{"compound": "C4H3KN2O4(010) surface", "space_group": "C2/c, no. 15", "system": "O-terminated, with H beneath", "method": "r2SCAN+rVV10", "surface energy [J/m2]": 0.17}
{"compound": "orthorhombic CaTiO3(001) with an orthorhombic BaTiO3(010) overlayer", "method": "r2SCAN+rVV10", "work of separation [J/m²]": 2.71, "shortest distance across [Å]": 2.03, "interface dipole [eV]": 0.07}
{"compound": "Ba(H2PO2)2", "space_group": "Ccce, no. 68", "method": "r2SCAN+rVV10", "electrons per atom (filled shells, Ba 5p)": 5.9, "band centre from the valence band top (filled shells, Ba 5p) [eV]": -9.84, "electrons per atom (filled shells, H 1s)": 1.1, "band centre from the valence band top (filled shells, H 1s) [eV]": -3.98, "electrons per atom (filled shells, P 3p)": 1.9, "band centre from the valence band top (filled shells, P 3p) [eV]": -4.86}
{"compound": "HfTiZnIn", "space_group": "P4mm", "method": "HSE06", "density of states within about 0.2 eV of the Fermi level [states/eV per atom]": 0.794, "mean Fermi velocity [10⁵ m/s]": 3.096}
{"compound": "Immm CsS(010) on P42/mnm MgH2(101), fit 2", "method": "r2SCAN+rVV10 with HSE06 band edges", "valence offset (film less substrate) [eV]": 1.45, "conduction offset (film less substrate) [eV]": -0.723}
{"compound": "V6WMo5", "space_group": "Immm, no. 71", "method": "r²SCAN", "shear modulus [GPa]": 65.2, "Young's modulus [GPa]": 179, "Poisson ratio": 0.38, "density [g/cm³]": 9.37, "hydrostatic bulk modulus [GPa]": 240, "universal anisotropy index": 1.3}
{"compound": "Ca2Mg2Pd15", "space_group": "R-3m, no. 166", "method": "r²SCAN", "quadrupole coupling size (Mg) [MHz]": 7.54, "highest NQR line (Mg) [MHz]": 2.26}
{"compound": "rock-salt SnTe", "space_group": "Fm-3m", "system": "(11-20) surface, 17.8 Å film", "method": "vdW-DF2", "surface electron affinity [eV]": 4.35, "experiment": "SnTe (Fm-3m): surface electron affinity 4.2 eV (8e+20 carriers per cm³, from Al-Al2O3-SnTe junction, tunnelling)"}
{"compound": "La4Al3Si", "space_group": "Pmm2, no. 25", "method": "r²SCAN", "mean Bader charge (La) [e]": 1.20, "mean Bader charge (Al) [e]": -0.88, "mean Bader charge (Si) [e]": -2.16}
{"compound": "Ba3Al3As5", "space_group": "R-3c, no. 167", "system": "vacancy on the As sublattice (V_As), site 18e at 0.63 0 0.25", "method": "r2SCAN+rVV10 with HSE06 band edges", "remark": "further charges may be stable", "transition level above valence band (+3/+2) [eV]": 0.03, "transition level below conduction band (+3/+2) [eV]": 1.92, "transition level above valence band (+2/+1) [eV]": 0.05, "transition level below conduction band (+2/+1) [eV]": 1.90, "transition level above valence band (+1/0) [eV]": 1.37, "transition level below conduction band (+1/0) [eV]": 0.58}
{"compound": "TiFe6Ga6", "space_group": "Immm, no. 71", "method": "r²SCAN", "electrons per atom (filled shells, Ga 4p)": 2.4, "band centre from the Fermi level (filled shells, Ga 4p) [eV]": -3.64}
{"compound": "CdGaAlSeS2Te", "space_group": "P1", "method": "HISS", "computed smallest direct gap [eV]": 3.009, "shear modulus (Hill average) [GPa]": 22.85, "Young's modulus (Hill average) [GPa]": 57.84, "Poisson's ratio (Hill average)": 0.266, "longitudinal speed of sound in a polycrystal [km/s]": 4.029, "transverse speed of sound in a polycrystal [km/s]": 2.276}
{"compound": "DyTa7O19(10-12) surface", "space_group": "P-6c2, no. 188", "method": "r²SCAN", "surface energy [J/m2]": 1.28}
{"compound": "Ba(BF4)F", "space_group": "Pmn2_1, no. 31", "system": "free carriers (electrons)", "method": "r2SCAN with spin–orbit coupling", "highest power factor over relaxation time (300 K) [×10¹⁰ W/(m K² s)]": 3.7, "highest power factor over relaxation time (600 K) [×10¹⁰ W/(m K² s)]": 11, "highest power factor over relaxation time (900 K) [×10¹⁰ W/(m K² s)]": 20}
{"compound": "CdBeTe2", "space_group": "I-42d", "system": "Al on Be's site", "method": "HSE06", "transition level above valence band (+1/-1) [eV]": 2.30, "transition level below conduction band (+1/-1) [eV]": 0.43}
{"compound": "NdBi2O4Cl", "space_group": "P4/mmm, no. 123", "method": "r²SCAN", "shear modulus [GPa]": 34.7, "Young's modulus [GPa]": 89.9, "Poisson ratio": 0.29, "density [g/cm³]": 7.85, "hydrostatic bulk modulus [GPa]": 66.2, "universal anisotropy index": 2.6}
{"compound": "K2ZnO2", "space_group": "Ibam, no. 72", "method": "r²SCAN", "bulk over shear modulus": 3.56, "longitudinal sound speed [km/s]": 4.51, "transverse sound speed [km/s]": 2.04, "mean sound speed [km/s]": 2.30, "Debye temperature [K]": 268, "minimum lattice thermal conductivity [W/(m K)]": 0.73}
{"compound": "CuAuAl2Te4(101) surface", "space_group": "I-4, no. 82", "system": "Cu-terminated, with Te beneath, from the bulk band edges", "method": "HSE06", "surface electron affinity [eV]": 3.50}
{"compound": "Nb3Mo5", "space_group": "Cmmm", "method": "PET-MAD-S 1.6 (machine-learned potential)", "remark": "without LO-TO splitting", "top optical phonon [cm-1]": 220}
{"compound": "CaNiH3BP2O10", "space_group": "C2/c, no. 15", "method": "r2SCAN+U", "elastic constant (C44) [GPa]": 53.0, "elastic constant (C55) [GPa]": 43.3, "elastic constant (C66) [GPa]": 61.2, "elastic constant (C15) [GPa]": 14.9, "elastic constant (C25) [GPa]": -19.1, "elastic constant (C35) [GPa]": -10.0}
{"compound": "Sc2MoN", "space_group": "R-3m, no. 166", "method": "r²SCAN", "density [g/cm³]": 5.47, "energy above competing phases [meV/atom]": 280, "cohesive energy [eV/atom]": 5.44, "states at Fermi level [per eV per atom]": 0.78}
{"compound": "Y2MnCo", "space_group": "R3m", "method": "r2SCAN+rVV10", "resistivity times mean free path along worst axis [×10⁻¹⁶ Ω m²]": 72.3}
{"compound": "K3GdTe2O9", "space_group": "P6_3/mmc, no. 194", "method": "r²SCAN", "other spins edge below the valence band top [eV]": 0.00, "other spins edge above the conduction band bottom [eV]": 0.11}
{"compound": "Mg2ZrRh", "space_group": "I4/mmm, no. 139", "method": "r²SCAN", "reflectance (450 nm) [%]": 51, "reflectance (550 nm) [%]": 53, "reflectance (633 nm) [%]": 54, "reflectance (650 nm) [%]": 55}
{"compound": "CsIrTe2", "space_group": "P63/mmc", "method": "LDA", "lowest optical phonon at the zone centre (negative if imaginary) [cm⁻¹]": 28.21}
{"compound": "FrAg2AuS2", "space_group": "C2/m, no. 12", "method": "r2SCAN+rVV10", "energy of formation [eV/atom]": -0.49}
{"compound": "ScMgCuAu", "space_group": "F-43m, no. 216", "method": "r²SCAN", "permittivity at 633 nm (ε1)": -6.2, "permittivity at 633 nm (ε2)": 5.8}
{"compound": "ullmannite-type IrSbS(110) surface", "system": "S-terminated, with Ir beneath", "method": "r²SCAN", "surface energy [J/m2]": 1.62}
{"compound": "Sr4Al6O12(SO4)", "space_group": "I-43m", "method": "r²SCAN", "largest electrons' part of the Pockels coefficient [pm/V]": 0.33, "refractive index": 1.589}
{"compound": "K2Fe2O(C2O4)2Cl2·4H2O", "space_group": "Fdd2", "method": "r2SCAN+U+rVV10", "distance to the next valence band of its spin [eV]": 0.00}
{"compound": "Ag3AsO3", "space_group": "R3c", "method": "r²SCAN", "energy of formation [eV/atom]": -0.67}
{"compound": "LiThRhGe2", "space_group": "I-4m2", "method": "HSE06", "computed band gap [eV]": 0.00}